Simulation summary

| formula | space group | case | expt. | functional | remark | result |
|---|---|---|---|---|---|---|
| monoclinic vanadium ditelluride | C2/m, No. 12 | - | - | r2SCAN+rVV10 | - | abs(m$_{spin}$) on V (SOC) 1.63 μ_B; net μ$_{spin}$ (SOC) 1.43 μB per formula unit |
| tetragonal Co$_{2}$NiGe | I4/mmm, No. 139 | - | - | r2SCAN meta-GGA | - | Co 3d orbital occupancy per atom 7.8; centre of gravity of the occupied Co 3d states with respect to the Fermi energy -2.63 eV; Ni 3d orbital occupancy per atom 8.8; centre of gravity of the occupied Ni 3d states with respect to the Fermi energy -2.44 eV; Ge 4s orbital occupancy per atom 1.5; centre of gravity of the occupied Ge 4s states with respect to the Fermi energy -10.13 eV |
| monoclinic RbCdScSe$_{3}$ | P2$_{1}$/m, No. 11 | - | - | r2SCAN+rVV10 shifted to the HSE06 gap | - | RI (long-wavelength limit) 2.38; electronic dielectric constant 5.66; refractive index at 589 nm 2.58; double refraction at long wavelengths 0.191; 589 nm birefringence 0.300; lowest photon energy with direct absorption coefficient α$_{dir}$ ≥ 1 μm⁻¹ 2.90 eV |
| Na3HfF8 | Cmcm | - | - | r2SCAN meta-GGA | - | closest F–F contact distance 1.99 Å; d$_{NN}$(Hf–F) 1.99 Å; d$_{NN}$(Na–F) 2.20 Å |
| orthorhombic AgNiSbS$_{3}$ | P2$_{1}$2$_{1}$2$_{1}$, No. 19 | F substituting for S, site 4a at 0.16 0.12 0.91 | - | r2SCAN with HSE06 band edges | - | zero-phonon line (ZPL) for hole capture at q = 0 0.95 eV; lattice relaxation energy for hole capture by the 0 charge state 0.20 eV; ⟨ħω⟩ (h⁺ capture, initial q = 0) 31 meV; HR factor S, lower limit (h⁺ capture, charge state 0) 6.4; classical activation energy for non-radiative capture of a hole by the defect with charge 0 0.69 eV; luminescence peak if a centre of charge 0 captures a hole radiatively 0.75 eV |
| monoclinic rubidium lithium molybdate | Cc, No. 9 | F substituting for O, site 4a at 0.24 0.21 0.57 | - | r2SCAN with HSE06 band edges | - | number of unpaired electrons per defect of charge +1 0.00; number of unpaired electrons per defect of charge 0 1; number of unpaired electrons per defect of charge -1 0.00 |
| hexagonal Cr$_{4}$ZnAlC$_{2}$ | P$\bar{6}$m2, No. 187 | - | - | r2SCAN meta-GGA | - | density of states at the Fermi level 0.49 per eV per atom |
| Pm-3m FeCo(110) on R3m BaTiO3(11-20) | - | - | - | r2SCAN+rVV10 with HSE06 band edges | this method failed a lab check: a barrier's change between two metals on one substrate | n-type Schottky barrier 0.24 eV; p-type Schottky barrier 3.42 eV |
| hexagonal Tl$_{3}$OCl | P6$_{3}$/mmc, No. 194 | - | - | r2SCAN+rVV10 | - | energy above the hull (EAH) 34 meV/atom; cohesive energy (E$_{coh}$) 3.10 eV/atom; volumetric mass density 8.68 g/cm3; formation energy per atom including spin-orbit coupling -0.778 eV/atom |
| film of CoAl (110) on B-terminated AlB$_{2}$ (0001) | - | - | - | r2SCAN+rVV10 | - | work of interfacial separation per unit area 3.60 J/m²; work of adhesion (capped at twice the metal surface energy) 3.60 J/m²; equilibrium wetting angle θ$_{eq}$ 70 degrees; interfacial distance 1.83 Å |
| alpha-germanium telluride | R3m, No. 160 | Ga substituting for Ge | - | r2SCAN+rVV10 with HSE06 band edges | - | acceptor ionization energy (0/−1) 0.00 eV; (0/−1) thermodynamic transition level below the conduction band edge 0.72 eV |
| bilayer with GeI$_{2}$ on top of MgAl$_{2}$S$_{4}$ | - | - | - | r2SCAN+rVV10 | - | binding energy between the layers 10.9 meV/Å^2; interlayer distance 3.66 Å; interface dipole (ID) 0.0219 eV |
| amorphous Ge28S56Se16 | - | - | - | r2SCAN+rVV10 | a learned potential made the glass | dielectric constant (electronic part) 4.50; ε(0) 5.96 |
| tetragonal ScPt$_{6}$Cu | P4/mmm, No. 123 | - | - | r2SCAN meta-GGA | - | modulus of the copper nuclear quadrupole coupling e²Qq/h 3.35 MHz; highest Cu NQR frequency 1.68 MHz |
| cubic Cs$_{2}$LiMoBr$_{6}$ | Fm$\bar{3}$m, No. 225 | - | - | r2SCAN+U+rVV10 | - | T$_{MF}$ 6.5 K; Weiss temperature θ$_{W}$ -19 K; bandwidth of spin-wave excitations 2.2 meV; spin-wave velocity v$_{sw}$ (maximum) 1.8 km s⁻¹ |
| zincblende Sn$_{0.5}$Ge$_{0.5}$ | - | - | - | r2SCAN+rVV10 | - | formation energy 0.03 eV/atom |
| monoclinic TlInCl$_{2}$F$_{4}$ | C2/m, No. 12 | - | - | r2SCAN+D3(BJ)-ATM | - | atomic volume 17.7 A^3/atom |
| rhombohedral Sn$_{2}$HfSiO$_{6}$ | R3, No. 146 | 2D sheet, 1 layer | - | rVV10 | - | calculated lowest direct bandgap 3.689 eV |
| orthorhombic Y$_{4}$GeO$_{8}$ | Pnma, No. 62 | at 600 K | - | r2SCAN meta-GGA | - | κ$_{L}$,a 1.6 W/mK; κ$_{L}$ along b 2.3 W/mK; LTC along the c-axis 2.0 W/mK |
| tetragonal Rb$_{2}$SnClBr$_{5}$ | I4mm, No. 107 | - | - | DFT (PBEsol) | - | average electron effective mass 0.32 mₑ |
| tetragonal Ag$_{3}$Bi$_{4}$AuCr$_{16}$O$_{56}$ | I4, No. 79 | - | - | r2SCAN meta-GGA | - | volumetric mass density 4.38 g/cm3; signed distance to the hull of all other phases (positive above) 12 meV/atom; cohesive energy (E$_{coh}$) 4.53 eV/atom |
| antifluorite sodium selenide | Fm$\bar{3}$m, No. 225 | - | formation enthalpy -343.2 kJ/mol | rVV10 | - | formation energy -1.11 eV/atom |
| orthorhombic KLi$_{2}$As | Pmmn, No. 59 | mobile holes (h⁺) | - | r2SCAN+SOC | - | peak τ-scaled power factor σS²/τ at 300 K 10 ×10¹⁰ W/(m K² s); peak τ-scaled power factor σS²/τ at 600 K 19 ×10¹⁰ W/(m K² s); peak τ-scaled power factor σS²/τ at 900 K 28 ×10¹⁰ W/(m K² s) |
| Cu2InGaTe2Se2 | Fmm2 | - | - | DFT (PBEsol) | - | calculated band gap 0.00 eV |